Calculated properties

* Sr2SnSe5 (P2_12_12): r²SCAN+rVV10 cohesive energy 4.00 eV per atom
* olivine-type BeAl2O4, using the r²SCAN-relaxed structure: RPA cohesive energy 6.11 eV per atom